compound, symmetry, case, theory, remark, result
Cs2AgVS4, "Fddd, no. 70", -, r2SCAN+rVV10, -, distance to the next valence band 0.00 eV
SrAs, P-62m, "Se on As's site, site 4h at 1/3 2/3 0.21, in the growth that favours it most", r2SCAN+rVV10 with HSE06 band edges, further charges may be stable, formation energy with Fermi level in mid gap 0.81 eV
Na7Co2O6, "C2/c, no. 15", -, RPBE, in its own antiferromagnetic order, net moment 0.0 μB/atom
Mn2Co2SiGe, P-6m2, "(11-20) surface, 4.0 Å film", SevenNet-0 (machine-learned potential), -, surface energy 1.7 J/m2